DFT results

Crystal; Symmetry; Method; Total magnetic moment per atom [μB/atom]
trigonal sodium strontium plutonium chloride (NaSrPuCl6); P-31c; r2SCAN+rVV10; 0.56
hexagonal Sc-Tc compound Sc3Tc; P63/mmc; r2SCAN+rVV10; 0.00
monoclinic potassium sodium plutonium oxide (K3NaPu2O6); C2/c; r2SCAN+U; 0.67
tetragonal Sc-Fe-Ga compound ScFe2Ga; I4/mmm; r2SCAN; 0.00